DFT results

Formula; Symmetry; Theory; Average QTAIM atomic volume of Ac [Å^3]; Average QTAIM atomic volume of Si [Å^3]; Average QTAIM atomic volume of N [Å^3]
AcN5Si3; P212121; r2SCAN meta-GGA; 21.9; 3.2; 15.8